GaAl$_3$Mn$_3$YO$_{12}$ (R$\bar{3}$, No. 148); r²SCAN (remark: not the ground state); total spin moment: 12.0 μB per formula unit
rhombohedral TiF$_3$; r2SCANh; total magnetic moment per formula unit: 1.0 μB
Ni3Pt5 (Cmmm); r²SCAN; magnetic moment: 4.61 μB per formula unit
Cr$_3$Al$_2$Ca$_3$O$_{12}$ (Ia$\bar{3}$d, No. 230); r2SCAN+U (remark: the magnetic order is undecided); magnetic moment per formula unit: 6.0 μB
Pd$_6$CoMn (P4/mmm, No. 123); LDA (VWN); M$_{tot}$: 7.40 μB per formula unit
Tb$_3$Tl$_2$RbS$_6$ (C2/m, No. 12); HISS (remark: another spin order may be lower); net moment per formula unit: 18.0 μB
Na$_2$Ni$_3$O$_8$ (P$\bar{1}$, No. 2); r2SCAN+U; total spin moment: 1.00 μB per formula unit
C$_{10}$H$_8$Cl$_2$CuI$_2$N$_2$ (P$\bar{1}$, No. 2); PBEsol+SOC (remark: other calculations of this phase find no net moment); magnetic moment per formula unit: 1.0 μB
IrSn$_6$Ga$_{23}$O$_{48}$ (Cm, No. 8); r2SCANh; total spin moment: 0.00 μB per formula unit
Zn$_3$Pt$_2$Ce (P6/mmm, No. 191); r²SCAN (remark: another spin order may be lower); magnetic moment per formula unit: 1.07 μB
ZnCoZr$_3$ (Cmc2$_1$, No. 36); r²SCAN (remark: the magnetic order is undecided); magnetic moment: 0.00 μB per formula unit
LiTaF6 (R-3); r2SCAN0; total magnetic moment: 0.00 μB per formula unit
ZnFe$_2$Au (P4/mmm, No. 123); r²SCAN (remark: another spin order may be lower); net magnetic moment: 5.68 μB/formula unit
CrAgSe$_2$ (R3m, No. 160); r2SCANh; magnetic moment: 0.00 μB/formula unit
SnTl$_2$O$_3$ (Cmcm, No. 63); r²SCAN; net moment per formula unit: 0.00 μB
In$_2$AuMg$_2$ (Cmmm, No. 65); GGA-PBE; total spin moment per formula unit: 0.00 μB
Cu$_2$Pt$_3$B (Cmcm, No. 63); r2SCAN+D4; net magnetic moment: 0.00 μB per formula unit
Tl$_2$Hf$_3$CN (P2$_1$/m, No. 11); r²SCAN; total magnetic moment: 0.00 μB per formula unit
WCuGdKO$_6$ (P1, No. 1); HSE; magnetic moment per formula unit: 0.00 μB
Sn$_4$AuFe$_6$ (R$\bar{3}$m, No. 166); GGA-PBE (remark: another spin order may be lower); total spin moment per formula unit: 12.6 μB
Ni$_3$Cr (Pmmm, No. 47); r²SCAN (remark: doubtful; another spin order may be lower); net magnetic moment: 3.55 μB per formula unit
AlOsNaH$_6$ (R3, No. 146); r²SCAN; total spin moment per formula unit: 0.00 μB
CrNb$_2$B$_2$ (P4/mbm, No. 127); GGA-PBE; total spin moment per formula unit: 0.00 μB
Bi$_2$BaO$_6$ (Pnma, No. 62); HSE; total spin moment: 0.00 μB per formula unit